| Compound | Symmetry | Theory | Volume of the conventional unit cell [Å³] | Number of atoms in the cell |
|---|---|---|---|---|
| YNi₂B₂C | I4/mmm | vdW-DF-cx | 128.0 | 12 |